Computed values

Formula & Symmetry & Theory & Cell volume (Z = 4) [Å³] \\
\hline
Rh$_{7}$In & Fm$\bar{3}$m & HSE06 & 452.4 \\